At the HSE06 hybrid DFT level, a pair made of gallium at the tin position and hydrogen in an interstitial position in tetragonal SnO (remark: shallow levels aren't counted) shows an energetically favoured charge state throughout the gap of 0 e.
According to HSE06 hybrid DFT, Sn on In's site next to Zn on Ga's site in CuAu-I ordered InGaAs2 (space group P-4m2) (an ordered alloy) (remark: shallow levels aren't counted) has an energetically favoured charge state throughout the gap of 0 e.